crystal	space group	case	theory	result
PbRuF6	P-1	-	r²SCAN	formation energy from the elements -2.2 eV atom⁻¹
AuPRbSSe2	C2/m, No. 12	-	r2SCAN+rVV10	CBM effective mass 0.37 m_0
Mo5W	C2/m, No. 12	-	r²SCAN	average Bader charge of W -0.14 e; average Bader charge of Mo 0.03 e
Ca3Sc4O9	R3	on the lattice of Sr3Sc4O9	PBEsol	min. optical phonon freq. at Γ (imag. as negative) 80.35 1/cm; orientationally averaged electronic relative permittivity εr,∞ 4.309; zero-frequency electronic refractive index (directional average) 2.076; birefringence (ne − no) 0.021